First-principles data

r2SCAN+rVV10 predicts that Cs3 Np3 S8 Zr1 (space group R-3m) has a cell volume per atom of 30.9 Å³/atom.